Computed values

SrHg2O2Cl2 (space group P2_1/c, no. 14), N atom occupying an O lattice site (N_O), Wyckoff 4e, x = 0.33, y = 0.08, z = 1.0
functional: r2SCAN with HSE06 band edges
transition level above valence band (+3/+2): 0.30 eV
transition level below conduction band (+3/+2): 2.78 eV
transition level above valence band (0/-1): 1.79 eV
transition level below conduction band (0/-1): 1.29 eV

Y2Ga3Sn (space group Pmm2, no. 25)
functional: DFT (r2SCAN)
interband ε2 (3 eV): 14
interband ε2 (5 eV): 8.0